Compound & Space group & System & Functional & Volume [Å^3/atom] \\
\hline
Ca6La2Mn7CrO24 & #2 & - & r²SCAN+U & 10.8 \\
Sc4Au2TlCd & P4/mmm & 2 + 2 superlattice & DFT-HSE06 & 21.1 \\